Computed values

With PBEsol, we obtain for Sn at the Tl position in rhombohedral Y₃Tl in R3̄m (1-in-9 doping, with +0.75% equibiaxial strain parallel to (111)) a substitution energy of -0.9 eV.
With PBEsol, we obtain for As at the S position (site 4 of 4) in trigonal Hf₂SnS₄Se₂ in P3m1 (1/16 substitution) (remark: doubtful: it includes the strain energy of another functional's geometry) a substitution energy of 2.6 eV.
With TPSS, we obtain for Ge substituting for Sb in LiCa3SbO6 in R-3c (1 in 4) (remark: doubtful: it includes the strain energy of another functional's geometry) a substitution energy of 1.3 eV.
Calculations on La substituting for Tb in TbB6 in Pm-3m (1 in 4) with optPBE-vdW yield a substitution energy of -0.8 eV.
With PBEsol+D3(BJ), we obtain for Zn substituting for Ga (site 3 of 6) in Ga6P5Sb in P3m1 (1 in 18) (remark: doubtful: it includes the strain energy of another functional's geometry) a substitution energy of 0.4 eV.
Calculations on Ru at the Rh position in hexagonal TiRh₃ in P6₃/mmc (1/18 substitution) with r2SCAN yield a substitution energy of 0.6 eV.
Calculations on Bi substituting for Te (site 3 of 5) in Pb4Sn2STe5 in P3m1 (1 in 20) with r2SCAN (remark: doubtful) yield a substitution energy of 1.5 eV.
With r2SCAN, we obtain for Mo at the vanadium position in rhombohedral Nb₂V₃Al in R3̄m (1/12 substitution) a substitution energy of -0.2 eV.
With HSE06, we obtain for Sc substituting for Zr in ZrAgCu in P-6m2 (1 in 12) a substitution energy of 0.0 eV.
Calculations on Sb at the Sn position (site 3 of 3) in hexagonal ScMn₆Sn₆ in P6/mmm (1/18 substitution) with BEEF-vdW (remark: doubtful: it includes the strain energy of another functional's geometry) yield a substitution energy of -0.3 eV.
With SevenNet-0 (machine-learned potential), we obtain for Ni at the Co position (16-fold site) in cubic ZrCo₅ in F4̄3m (1/20 substitution) a substitution energy of -0.3 eV.
With PBEsol, we obtain for Ga substituting for Ge in Ca2PtGe3 in P6/mmm (1 in 12) a substitution energy of 0.2 eV.
Calculations on I at the S position (site 3 of 3) in rhombohedral TiSn₃S₇Se in R3m (1/14 substitution) with r2SCAN yield a substitution energy of 0.2 eV.
Calculations on Sn at the Al position in orthorhombic CuAlSSe in I2₁2₁2₁ (1/8 substitution) with mBEEF (remark: doubtful: it includes the strain energy of another functional's geometry) yield a substitution energy of 2.9 eV.
With r2SCAN, we obtain for Sn at the In position (site 1 of 5) in triclinic In₅Ga₃P₈ in P1 (1/10 substitution) (remark: doubtful) a substitution energy of 1.6 eV.
Calculations on As at the Te position in tetragonal Ga₂Se₂Te in I4₁md (1/6 substitution) with r2SCAN yield a substitution energy of 1.3 eV.
With LDA, we obtain for S at the F position in rhombohedral cesium hexafluoroiodate(V) (CsIF₆) in R3̄ (1/18 substitution) (remark: doubtful: it includes the strain energy of another functional's geometry) a substitution energy of 4.9 eV.
Calculations on P at the S position in tetragonal Al₂SSe₂ in I4₁md (1/6 substitution) with PBEsol yield a substitution energy of 2.6 eV.
With r2SCAN+rVV10, we obtain for Ni at the Mg position in AlB2-type magnesium diboride (1/8 substitution) (remark: doubtful: it includes the strain energy of another functional's geometry) a substitution energy of 0.8 eV.
With r2SCAN, we obtain for Sb substituting for Ta in NaBa3TaO6 in R-3c (1 in 4) (remark: doubtful) a substitution energy of 5.1 eV.
With r2SCAN, we obtain for Au at the Sn position in niggliite (PtSn) (1/16 substitution) a substitution energy of 1.2 eV.
Calculations on Sn substituting for Sb in YbCuSb in Cmc21 (1 in 8) with BEEF-vdW (remark: doubtful: it includes the strain energy of another functional's geometry) yield a substitution energy of 0.6 eV.
Calculations on B at the N position in hexagonal Ti₄ZnInN₂ in P6̄m2 (1/8 substitution) with r2SCAN yield a substitution energy of 2.7 eV.
With mBEEF, we obtain for Sb at the Ru position in CsCl-type ruthenium monoaluminide (1/16 substitution) a substitution energy of 1.3 eV.